DFT results

r²SCAN predicts that Zr₅BN₄ (space group No. 87) has a magnetic moment per formula unit of 0.00 μB. r²SCAN predicts that In₂Nb₃S₆ (space group No. 189) (remark: the magnetic order is undecided) has a total magnetic moment of 0.60 μB/formula unit.